Calculated properties

At the r²SCAN level, cubic Cu4TiSe4 (space group P-43m) (temperature: 300) shows a lattice thermal conductivity along c at 300 K by the Boltzmann equation in r2SCAN of 3.36 W/(m K).